{"compound": "ZnInGeAs3", "space_group": "Cm", "method": "r2SCAN+rVV10", "remark": "may be too low, without LO-TO splitting", "highest phonon frequency ω_max [cm⁻¹]": 281}
{"compound": "CsHTe3", "space_group": "P2_1", "method": "r2SCAN", "lowest Γ-point phonon frequency excluding acoustic modes (imaginary reported as negative) [cm⁻¹]": 18.52, "mean electronic dielectric constant ε_∞": 5.924, "mean long-wavelength refractive index": 2.434}
{"compound": "YScWO6", "space_group": "P-31c", "method": "r2SCAN", "highest LO frequency of the IR-active modes [cm⁻¹]": 756}
{"compound": "Li3V5O10", "space_group": "P-1", "method": "r2SCAN+U", "m_e* [m₀]": 5.60}
{"compound": "TaO2", "space_group": "I41/a", "method": "r2SCAN", "distance to the convex hull [meV atom⁻¹]": 40, "cohesive energy E_c [eV atom⁻¹]": 7.40, "ρ [g cm⁻³]": 10.11, "formation energy per atom including spin-orbit coupling [eV atom⁻¹]": -2.846, "experiment": "TaO2 (phase not stated): density 10 g/cm³ (tetragonal)"}
{"compound": "beta-Si3N4", "system": "point defect P_i", "method": "HSE06", "remark": "further charges may be stable", "ZPL energy for hole capture by the -1 charge state [eV]": 3.12, "lattice reorganization energy λ (h⁺ capture, initial q = -1) [eV]": 0.91, "⟨ħω⟩ (h⁺ capture, initial q = -1) [meV]": 73, "Huang–Rhys factor (lower bound) for hole capture in the -1 charge state": 12.4, "classical barrier ΔE_b for non-radiative hole capture in the -1 charge state [eV]": 1.35, "peak emission energy E_em for hole capture at charge -1 (if radiative) [eV]": 2.21}
{"compound": "CaLa2SnO6(10-14) surface", "space_group": "R-3", "method": "r2SCAN", "remark": "perhaps lowered by a distortion", "γ_surf [J m⁻²]": 1.0}
{"compound": "Au3Ag4", "space_group": "Immm", "system": "+2.4% uniaxial strain along [010]", "method": "r2SCAN", "lowest Γ-point phonon frequency excluding acoustic modes (imaginary reported as negative) [cm⁻¹]": 30.51}
{"compound": "Hf2TaNbGe2", "space_group": "Immm", "method": "r2SCAN", "remark": "metallic, and in good metals electrons carry most of the heat", "Pugh's ratio B/G": 2.21, "longitudinal acoustic velocity [km s⁻¹]": 4.71, "transverse sound velocity [km s⁻¹]": 2.50, "average elastic wave velocity v_m [km s⁻¹]": 2.80, "Debye temperature [K]": 317, "lower limit of lattice thermal conductivity [W/(m K)]": 0.78}
{"compound": "La2Y2Rh3", "space_group": "I2_13", "method": "r2SCAN", "CIELAB lightness": 78, "color coordinate a*": 0.00, "color parameter b*": 0.00, "chroma C*": 0.00}
{"compound": "Ag(001) coating on Sc2O3(110)", "method": "r2SCAN+rVV10", "remark": "this method failed a lab check: a work of adhesion's change between two substrates", "ideal work of separation (W_sep) [J m⁻²]": 0.840, "work of adhesion (capped at twice the metal surface energy) [J m⁻²]": 0.840, "wetting angle θ [degrees]": 111}
{"compound": "I-42m Cu2CdSiTe4(110) on Cmc21 Al4CO4(010)", "method": "r2SCAN+rVV10", "separation work [J m⁻²]": 0.978, "minimum atom–atom distance between film and substrate [Å]": 1.70, "interfacial dipole shift [eV]": -0.0478}